Simulation summary

RePt6Cu2 (space group P-3m1) (wavelength: 633, thickness: 10) was studied in DFT (PBEsol), where its mean absorption of a small sphere in water from 700 to 1350 nm equals 2.6 μm² per μm³ and its mean ε2 of the transitions between bands from 800 to 2500 nm equals 64.2. cubic Sc$_{3}$SnB (space group Pm$\bar{3}$m, cubic) was studied in r²SCAN+rVV10, where its mean absorption of a small sphere in water from 700 to 1350 nm equals 3.8 μm² per μm³ and its mean absorption of a small sphere in water from 400 to 700 nm equals 11.7 μm² per μm³. tetragonal Lu$_{2}$Pd$_{2}$In (space group P4/mbm, tetragonal) was studied in DFT (r2SCAN), where its mean absorption of a small sphere in water from 700 to 1350 nm equals 5.2 μm² per μm³ and its mean absorption of a small sphere in water from 400 to 700 nm equals 21.5 μm² per μm³. Within DFT (r2SCAN), tetragonal Mg$_{2}$Ru$_{2}$Ge (space group I4/mmm, tetragonal) is found to have a mean absorption of a small sphere in water from 700 to 1350 nm of 9.0 μm² per μm³ and a mean absorption of a small sphere in water from 400 to 700 nm of 14.6 μm² per μm³. trigonal NiSbTe (space group P3m1, trigonal) was studied in r²SCAN+rVV10, where its mean absorption of a small sphere in water from 700 to 1350 nm equals 4.6 μm² per μm³ and its mean absorption of a small sphere in water from 400 to 700 nm equals 15.1 μm² per μm³. ScNi2Si3 (space group I4/mmm) was studied in DFT (r2SCAN), where its mean absorption of a small sphere in water from 700 to 1350 nm equals 6.7 μm² per μm³ and its mean absorption of a small sphere in water from 400 to 700 nm equals 13.2 μm² per μm³. Within r²SCAN+rVV10, 1T-PtTe$_{2}$ is found to have a mean absorption of a small sphere in water from 700 to 1350 nm of 4.1 μm² per μm³ and a mean absorption of a small sphere in water from 400 to 700 nm of 13.9 μm² per μm³. cubic Nb$_{6}$PdSn (space group Pm$\bar{3}$, cubic) (wavelength: 633, thickness: 10) was studied in DFT (r2SCAN), where its mean absorption of a small sphere in water from 700 to 1350 nm equals 2.8 μm² per μm³ and its mean ε2 of the transitions between bands from 800 to 2500 nm equals 61.6. Within DFT (r2SCAN), full-Heusler LuNi$_{2}$Sn is found to have a mean absorption of a small sphere in water from 700 to 1350 nm of 5.7 μm² per μm³ and a mean absorption of a small sphere in water from 400 to 700 nm of 19.9 μm² per μm³. Within DFT (r2SCAN), orthorhombic BaPdAs$_{2}$ (space group Cmcm, orthorhombic) is found to have a mean absorption of a small sphere in water from 700 to 1350 nm of 7.0 μm² per μm³ and a mean absorption of a small sphere in water from 400 to 700 nm of 24.0 μm² per μm³. tetragonal NbMo$_{2}$Ga (space group P4$_{2}$/mmc, tetragonal) was studied in DFT (r2SCAN), where its mean absorption of a small sphere in water from 700 to 1350 nm equals 3.5 μm² per μm³ and its mean absorption of a small sphere in water from 400 to 700 nm equals 8.9 μm² per μm³.